DFT results

Y<sub>2</sub>CeRb<sub>3</sub>S<sub>6</sub> (C2/m)
functional: r2SCAN+rVV10
EFG V<sub>zz</sub> (Y): 2.13 ×10²¹ V/m²
EFG asymmetry parameter η at the Y site: 0.02

AlAgSiSe<sub>4</sub> (I-4)
functional: DFT-HSE06
calculated minimum direct band gap: 3.28 eV
calculated band gap in the presence of spin-orbit coupling: 2.93 eV

ErOCl (R-3m)
functional: r2SCAN+rVV10
remark: 4f levels left out
formation energy relative to the convex hull: 0.0 meV atom⁻¹
mass density: 6.53 g cm⁻³

In<sub>6</sub>PtGe<sub>2</sub>O<sub>9</sub> (Fm-3m), vacancy on the O sublattice (VO), site 4b at 0.5 0.5 0.5
functional: r2SCAN with HSE06 band edges
remark: further charges may be stable
(+2/+1) thermodynamic transition level above the valence band edge: 1.67 eV
(+2/+1) thermodynamic transition level below the conduction band edge: 0.88 eV
(+1/0) thermodynamic transition level above the valence band edge: 1.98 eV
(+1/0) thermodynamic transition level below the conduction band edge: 0.57 eV